Within r2SCAN meta-GGA, Ta3SiS6 [P63/mcm] is found to have an E_hull of 84 meV atom⁻¹, a cohesive energy of 5.65 eV per atom, a DOS(EF) of 0.25 per eV per atom, a bare linear specific-heat coefficient γb of 5.9 mJ/(mol K²), a theoretical density of 6.77 g/cm^3 and a formation energy per atom including spin-orbit coupling of -1.019 eV per atom. Within r2SCAN meta-GGA, Ni₃InGa₂ [P6/mmm] is found to have an E_hull of 0.0 meV atom⁻¹, a cohesive energy of 4.02 eV per atom, a DOS(EF) of 0.45 per eV per atom, a bare linear specific-heat coefficient γb of 6.30 mJ/(mol K²) and a theoretical density of 8.06 g/cm^3. TmPd2Ge [Pnma] was studied in r2SCAN meta-GGA, where its E_hull equals 0.0 meV atom⁻¹, its DOS(EF) equals 0.29 per eV per atom, its bare linear specific-heat coefficient γb equals 2.72 mJ/(mol K²) and its theoretical density equals 10.65 g/cm^3. Y₃Mg₃Pd₂Cu [P6̄2m] was studied in r2SCAN meta-GGA, where its E_hull equals 0.0 meV atom⁻¹, its cohesive energy equals 3.82 eV per atom, its DOS(EF) equals 0.77 per eV per atom, its bare linear specific-heat coefficient γb equals 16.20 mJ/(mol K²) and its theoretical density equals 5.29 g/cm^3. UAu₂ [P6/mmm] was studied in r2SCAN meta-GGA, where its E_hull equals 0.0 meV atom⁻¹, its cohesive energy equals 4.59 eV per atom, its DOS(EF) equals 0.39 per eV per atom, its bare linear specific-heat coefficient γb equals 2.73 mJ/(mol K²), its theoretical density equals 16.73 g/cm^3 and its formation energy per atom including spin-orbit coupling equals -0.509 eV per atom. Within r2SCAN meta-GGA, Hf₅Ru₆Zn [Immm] is found to have an E_hull of 5 meV atom⁻¹, a cohesive energy of 6.66 eV per atom, a DOS(EF) of 0.39 per eV per atom, a bare linear specific-heat coefficient γb of 11.2 mJ/(mol K²), a theoretical density of 13.32 g/cm^3 and a formation energy per atom including spin-orbit coupling of -0.742 eV per atom. Within r2SCAN meta-GGA, Sc₃Nb₃Ru₁₀B₄ [Amm2] is found to have an E_hull of 4 meV atom⁻¹, a cohesive energy of 6.55 eV per atom, a DOS(EF) of 0.61 per eV per atom, a bare linear specific-heat coefficient γb of 28.8 mJ/(mol K²) and a theoretical density of 9.02 g/cm^3. Within r2SCAN meta-GGA, Ca₂PtP [Amm2] is found to have an E_hull of 114 meV atom⁻¹, a cohesive energy of 4.41 eV per atom, a DOS(EF) of 0.60 per eV per atom, a bare linear specific-heat coefficient γb of 5.60 mJ/(mol K²), a theoretical density of 5.54 g/cm^3 and a formation energy per atom including spin-orbit coupling of -1.089 eV per atom.